DFT results

Calculations on ZrTi5Ga2C2 (space group Amm2) with DFT (PBEsol) yield a conventional cell volume (20 atoms) of 286.5 Å³ and a volume per atom of 14.33 Å³.
Calculations on Co3Ni2GeSi4 (space group Amm2) with DFT (PBEsol) yield a conventional cell volume of 218.9 Å³, a number of formula units Z of 2 and a volume per atom of 10.94 Å³.